DFT results

We ran r2SCAN on VMo5Si2 (space group P-4m2) and found that its plasma frequency is 5.16 eV, its rms Fermi velocity is 5.53 ×10⁵ m/s, its resistivity times mean free path is 10.4 ×10⁻¹⁶ Ω m², its lowest plasma frequency is 4.95 eV, its highest plasma frequency is 5.27 eV and its resistivity times mean free path along best axis is 10.1 ×10⁻¹⁶ Ω m². We ran r2SCAN on tetragonal Cd4OF6 (space group P42/nmc) and found that its rms displacement at 298 K (Cd, c) is 0.087 Å, its rms displacement at 298 K (Cd, perpendicular to c) is 0.089 Å, its rms displacement at 298 K (O, c) is 0.095 Å, its rms displacement at 298 K (O, perpendicular to c) is 0.085 Å, its rms displacement at 298 K (F, c) is 0.103 Å and its rms displacement at 298 K (F, perpendicular to c) is 0.108 Å. We ran HSE06 on monoclinic HgPdP2O7 (space group C2/c) and found that its calculated band gap is 3.40 eV. We ran r2SCAN on orthorhombic Sr2NiZnGa2 (space group Ibam) and found that its nearest neighbours (Ni–Ga) is 2.44 Å, its nearest neighbours (Zn–Ga) is 2.62 Å and its nearest neighbours (Sr–Ga) is 3.18 Å. We ran r2SCAN on monoclinic Y2Co2Ge2C (space group C2/m) and found that its shear modulus is 70.2 GPa, its Young's modulus is 176 GPa, its Poisson ratio is 0.25, its density is 6.70 g/cm³, its hydrostatic bulk modulus is 117 GPa and its universal anisotropy index is 0.66. When orthorhombic Sc5In6 (space group Immm) is calculated with r2SCAN, the energy of formation is -0.47 eV/atom. We ran r2SCAN on tetragonal Ta8Co (space group I4/mmm) ((001) plane strained biaxially by -1%) and found that its strain normal to the (001) plane is 1.108 %. We ran r2SCAN+rVV10 on antifluorite K2Se (space group Fm-3m) (temp. 300 K) and found that its lattice thermal conductivity is 3.6 W/(m K), its isotopically pure lattice thermal conductivity is 3.7 W/(m K), its lattice thermal conductivity in 100 nm grains is 2.6 W/(m K), its lattice thermal diffusivity is 3.3 mm²/s, its isochoric heat capacity is 1.09 MJ/(m³ K) and its heat capacity weighted anharmonic linewidth percent of frequency is 2.0.